First-principles data

When the strontium zinc sulfide SrZnS<sub>2</sub> (P2<sub>1</sub>/c, monoclinic) is calculated with DFT-r2SCAN, the net magnetic moment is 0.00 μB/atom.

When Sr2Rh3As2 (C2/m) is calculated with DFT-r2SCAN, the electrons per atom (filled shells, Rh 4d) is 8.6, the band centre from the Fermi level (filled shells, Rh 4d) is -2.18 eV, the electrons per atom (filled shells, As 4s) is 1.6, the band centre from the Fermi level (filled shells, As 4s) is -11.72 eV, the electrons per atom (filled shells, As 4p) is 3.8 and the band centre from the Fermi level (filled shells, As 4p) is -3.92 eV.

We ran DFT-HSE06 on trirutile O<sub>6</sub>V<sub>2</sub>W (100) (3 O termination above V<sub>2</sub>W, from the bulk band edges) and found that its surface electron affinity is 5.11 eV.

When Cr incorporated on the Cu sublattice (Cr<sub>Cu</sub>) in BCuSe<sub>2</sub> (Pna2<sub>1</sub>, orthorhombic) is calculated with DD-RSH-CAM, the transition level above valence band (+1/0) is 0.98 eV and the transition level below conduction band (+1/0) is 1.90 eV.

When HgSe (F-43m) is measured, the formation enthalpy is -0.2244 eV/atom (298 K). We ran rev-vdW-DF2 on mercury(II) selenide (HgSe) (P-3m1, trigonal) and found that its formation energy is -0.04 eV/atom.

When a configurationally random alloy of Ga<sub>x</sub>In<sub>1−x</sub>Sb (x = 0.378) (F-43m, cubic) is calculated with DFT-HSE06, the calculated band gap is 0.46 eV.

When Sr5CaS6 (C2/m) (at 300 K) is calculated with r2SCAN+rVV10, the cubic forces at classical thermal displacements percent of harmonic is 17 and the four phonon percent of heat carrying phonons scattering is 6.

When intermetallic NiAu<sub>2</sub>In (P4/mmm, tetragonal) is calculated with DFT-PBEsol, the lowest optical phonon at the zone centre (negative if imaginary) is 68.84 cm⁻¹.

We ran DFT-r2SCAN on intermetallic YCuAgIn (100) (F-43m, cubic) (YIn termination above CuAg) and found that its work function is 3.55 eV.

When InNaO<sub>6</sub>Te<sub>2</sub> (Pbca, orthorhombic) is calculated with DFT-PBEsol, the calculated band gap is 2.96 eV.

When intermetallic NaAg<sub>2</sub>Cd<sub>4</sub> (I4/mmm, tetragonal) is calculated with DFT-r2SCAN, the absorption of a small sphere in water (400 to 700 nm) is 15 μm²/μm³ and the absorption of a small sphere in water (700 to 1350 nm) is 2.4 μm²/μm³.

We ran DFT-r2SCAN on intermetallic SrLaAgIn (F-43m, cubic) and found that its elastic constant (C11) is 53.7 GPa, its elastic constant (C12) is 36.4 GPa and its elastic constant (C44) is 26.2 GPa.

We ran DFT-r2SCAN on intermetallic Ca<sub>5</sub>Mg<sub>4</sub> (C2/m, monoclinic) and found that its bulk modulus is 24 GPa.

We ran DFT-r2SCAN on Cu<sub>2</sub>O<sub>2</sub>SSeY<sub>2</sub> (P4mm, tetragonal) (remark: signs depend on the cell's orientation) and found that its electrons' part of the Pockels coefficient (r51) is 0.06 pm/V, its electrons' part of the Pockels coefficient (r33) is 0.13 pm/V and its electrons' part of the Pockels coefficient (r13) is 0.05 pm/V.

When intermetallic BaBi (C2/m, monoclinic) is calculated with r2SCAN+rVV10, the absorption of a small sphere in water (400 to 700 nm) is 10 μm²/μm³ and the absorption of a small sphere in water (700 to 1350 nm) is 3.2 μm²/μm³.

When intermetallic Zr<sub>3</sub>Pd<sub>4</sub>Bi<sub>4</sub> (I-42m, tetragonal) is calculated with r2SCAN + SOC (remark: The undoped crystal's own electrons and holes change the coefficient by 10 μV/K or more up to 10¹⁹ per cm³ at 600 K and up to 10²⁰ at 900 K, and the second set's often at heavier doping and lower temperature too. Those values, of which some even have their sign reversed, hang on the gap, and on giving electrons and holes the same relaxation time. HSE06 gives these bands a gap of 0.54 eV), the undoped carriers of each sign (300 K) is 3.7e+15 per cm³, the undoped carriers of each sign (600 K) is 9.1e+17 per cm³ and the undoped carriers of each sign (900 K) is 9.3e+18 per cm³.

When tin hexaselenohypodiphosphate (Sn<sub>2</sub>P<sub>2</sub>Se<sub>6</sub>) (P2<sub>1</sub>/c, monoclinic) is calculated with r2SCAN+rVV10, the elastic constant (C46) is -1.3 GPa.

We ran DFT-r2SCAN on the calcium palladium zinc phosphide Ca<sub>2</sub>Pd<sub>7</sub>ZnP<sub>3</sub> (I-4m2, tetragonal) and found that its permittivity at 633 nm (ε1) is 0.26 and its permittivity at 633 nm (ε2) is 14.

We ran r2SCAN+rVV10 on NbRb<sub>3</sub>SeTe<sub>3</sub> (R3m, rhombohedral) (remark: elastically unstable) and found that its density is 4.18 g/cm³.

We ran r2SCAN+U on TlSrPuCl6 (P-31c) and found that its other spins edge below the valence band top is 1.07 eV and its other spins edge above the conduction band bottom is 1.65 eV.

We ran the RPA on formation and cohesion (on r2SCAN's orbitals) on the thallium scandium sulfide TlScS<sub>2</sub> (P6<sub>3</sub>/mmc, hexagonal) and found that its cohesive energy by the RPA is 4.50 eV per atom and its formation energy by the RPA is -1.59 eV per atom.

When Ag2CoScF7 (Imma) is calculated with r2SCAN+U (remark: has imaginary modes), the most imaginary phonon frequency is -32 cm-1, the highest phonon frequency is 591 cm-1 and the highest longitudinal phonon frequency at gamma is 582 cm-1.

When the (110) surface of Sc4V23NiGe24 (C2) is calculated with DFT-r2SCAN, the surface energy is 1.76 J/m2.

When intermetallic Zr<sub>5</sub>Co<sub>2</sub>Bi<sub>2</sub> (Cmce, orthorhombic) is calculated with DFT-r2SCAN, the states at the Fermi level is 0.72 per eV per atom.

When intermetallic Ti<sub>3</sub>Hf (P6<sub>3</sub>/mmc, hexagonal) is calculated with DFT-PBEsol, the density of states within about 0.4 eV of the Fermi level is 1.249 states/eV per atom and the highest zone-centre vibration of the computed cell is 236.1 cm⁻¹.

When interstitial B in Sr3B2S6 (C2/c) is calculated with r2SCAN with HSE06 band edges, the transition level below conduction band (+3/+2) is 2.91 eV, the transition level below conduction band (0/-1) is 1.89 eV and the transition level below conduction band (-1/-2) is 0.23 eV.

When NbSSe (P-3m1, trigonal) is calculated with r2SCAN+D4, the formation energy is -1.12 eV/atom.

We ran r2SCAN+U on the copper ruthenium oxide CuRuO<sub>4</sub> (P2<sub>1</sub>/c, monoclinic) and found that its volume is 10.4 Å³/atom.

We ran r2SCAN+rVV10 with HSE06 band edges on the Sr self-interstitial (Sr<sub>i</sub>) in strontium zinc phosphide Sr<sub>2</sub>ZnP<sub>2</sub> (Cmc2<sub>1</sub>, orthorhombic) (remark: further charges may be stable) and found that its zero phonon line (hole capture at charge +1) is 1.16 eV, its relaxation energy (hole capture at charge +1) is 0.42 eV, its mean phonon energy (hole capture at charge +1) is 20 meV, its lower bound on the Huang Rhys factor (hole capture at charge +1) is 20.9, its classical barrier to nonradiative capture (hole capture at charge +1) is 0.32 eV and its emission peak if radiative (hole capture at charge +1) is 0.73 eV.

We ran DFT-r2SCAN on the vanadium tungsten silicide V<sub>5</sub>WSi<sub>2</sub> (P-4m2, tetragonal) and found that its unscreened plasma energy of free electrons is 2.94 eV, its least unscreened plasma energy over polarisations is 2.66 eV, its lowest plasmon is 21.17 eV, its sunlight absorbed by an opaque piece is 39 %, its daylight through a 10 nm film is 14 % and its width of hyperbolic range is 0.00 eV.

When BaZnPF (P4/nmm) is calculated with DFT-r2SCAN, the nearest neighbours (Zn–P) is 2.50 Å and the nearest neighbours (Ba–F) is 2.62 Å.

We ran r2SCAN+rVV10 with HSE06 band edges on tetragonal CdSnP<sub>2</sub>(110) covered by cubic InP(110) (remark: not checked against measurements) and found that its valence offset (film less substrate) is -0.04 eV and its conduction offset (film less substrate) is 0.15 eV.